DFT results

C₁₀H₁₀Cl₆CoN₂ (P-1)
functional: r2SCAN+rVV10
convex hull distance ΔE_hull: 207 meV atom⁻¹
atomization energy per atom: 4.52 eV/atom
mass per unit volume: 1.84 g/cm^3

NaAgBe₂Cl₆ (C2/c)
functional: r2SCAN meta-GGA
convex hull distance ΔE_hull: 24 meV atom⁻¹
atomization energy per atom: 3.45 eV/atom
mass per unit volume: 2.78 g/cm^3

CrV5(PO4)6 (P1)
functional: r2SCAN+U
convex hull distance ΔE_hull: 51 meV atom⁻¹
mass per unit volume: 3.42 g/cm^3

BaCoF₆ (C2/m)
functional: r2SCAN+U
convex hull distance ΔE_hull: 0.0 meV atom⁻¹
mass per unit volume: 4.75 g/cm^3